{"compound": "Mg-Hf-Pd compound MgHfPd6", "space_group": "P4/mmm", "method": "DFT-r2SCAN", "elastic constant (C11) [GPa]": 206, "elastic constant (C12) [GPa]": 141, "elastic constant (C13) [GPa]": 140, "elastic constant (C33) [GPa]": 200, "elastic constant (C44) [GPa]": 91.3, "elastic constant (C66) [GPa]": 91.1}
{"compound": "SrCaAl", "space_group": "Cmcm", "method": "DFT-r2SCAN", "reflectance (450 nm) [%]": 54, "reflectance (550 nm) [%]": 58, "reflectance (633 nm) [%]": 60, "reflectance (650 nm) [%]": 61}